Computed values

| formula | space group | method | result |
|---|---|---|---|
| GaBNSb | R3m | PET-OMat-S (machine-learned potential) | cell volume (hexagonal axes) 186.8 Å³; number of atoms in the cell 12 |
| InGaS2 | Pmn21 | r²SCAN+rVV10 | unit-cell volume 175.8 Å³; number of formula units Z 2 |
| tantalum hafnium vanadium carbide Ta₂Hf₃VC₃ | P3m1 | PBEsol | conventional cell volume (9 atoms) 127.9 Å³ |
| Hg₃S₂F₂ | I2₁3 | r²SCAN+rVV10 | unit cell volume 529.5 Å³; number of formula units Z 4 |
| calcium bismuth tantalum oxide Ca₂BiTaO₆ | Cmc2₁ | r²SCAN | volume of the unit cell (40 atoms) 617.6 Å³ |
| CuNi2SeS2 | Cmc21 | r²SCAN | volume of the conventional unit cell 422.4 Å³; number of atoms in the cell 24 |
| IrNiSi2 | Pmm2 | MACE-MPA-0 (machine-learned potential) | conventional cell volume 50.57 Å³; number of formula units Z 1 |
| Pd₉AlIn₂ intermetallic | Immm | r²SCAN | volume of the conventional unit cell (Z = 2) 372.4 Å³ |
| SrGaSiH | P3m1 | r²SCAN | unit cell volume 75.59 Å³; number of formula units Z 1; volume per atom 18.90 Å³ |
| KCaPO₄ | P3m1 | r²SCAN+rVV10 | unit cell volume (Z = 2) 191.8 Å³ |
| VRh3 | Pm-3m | HSE06 | volume of the conventional unit cell 52.82 Å³; number of formula units Z 1 |
| anatase titanium dioxide | - | r²SCAN | volume of the conventional unit cell 137.5 Å³; number of formula units Z 4; volume per atom 11.46 Å³ |
| HfTiAl₆ intermetallic | P6̄m2 | MS1 | unit-cell volume 131.7 Å³; number of formula units Z 1 |
| MoI2 | Cmce | r²SCAN+rVV10 | volume of the unit cell (Z = 24) 2526 Å³ |
| LaSc2Pd | P4/mmm | r²SCAN | unit cell volume (4 atoms) 95.32 Å³ |
| AgCuPdSb | F-43m | LAK | unit cell volume (16 atoms) 291.0 Å³ |
| sodium hexachlorozirconate (Na₂ZrCl₆) | I4/m | PBEsol | unit cell volume 483.6 Å³; number of formula units Z 2; volume per atom 26.87 Å³ |
| Ti2V4O9 | P-3c1 | r²SCAN+rVV10 | volume of the conventional unit cell (Z = 2) 302.1 Å³; volume per atom 10.07 Å³ |
| hafnium aluminum nitride Hf₃Al₂N | P4₁32 | r²SCAN | unit-cell volume (Z = 4) 386.6 Å³ |
| silica (SiO₂) | C2 | WC | unit cell volume (24 atoms) 408.2 Å³ |
| gallium vanadate (GaVO₄) | Cmcm | PBEsol | unit cell volume (24 atoms) 275.9 Å³ |
| Sn₂S₂SeTe | Pm | PBEsol | unit cell volume (6 atoms) 153.8 Å³ |
| manganese platinum oxide Mn₃Pt₃₄O₄₀ | I4/mmm | r²SCAN+U | unit cell volume 1971 Å³; number of formula units Z 2; volume per atom 12.80 Å³ |
| delafossite silver aluminate | R3̄m | TM | unit-cell volume (hexagonal axes, Z = 3) 132.0 Å³ |
| L10 TiGa | - | PET-MAD-S 1.6 (machine-learned potential) | unit cell volume (Z = 1) 30.97 Å³; volume per atom 15.48 Å³ |
| CoCuSn₂ intermetallic | P3̄m1 | PET-OMat-S (machine-learned potential) | volume of the conventional unit cell 72.39 Å³; number of formula units Z 1 |
| TmTh₂Pt₂AgSn₃ | Imm2 | r²SCAN+rVV10 | conventional cell volume (18 atoms) 455.8 Å³ |
| IrPd intermetallic | Fddd | LDA | volume of the unit cell (16 atoms) 220.7 Å³ |
| MgHgTh2N4 | Pmm2 | MACE-MPA-0 (machine-learned potential) | cell volume V (8 atoms) 133.3 Å³ |
| SnI3 | R-3 | optPBE-vdW | volume of the conventional unit cell (hexagonal axes, 24 atoms) 1208 Å³; volume per atom 50.35 Å³ |
| Fe₃Ni₃Pt₈In₂ intermetallic | Fmm2 | PBEsol | unit cell volume (Z = 4) 905.3 Å³; volume per atom 14.15 Å³ |
| yttrium scandium nitride YSc₂N₃ | P2/m | r²SCAN | volume of the conventional unit cell 150.9 Å³; number of formula units Z 2 |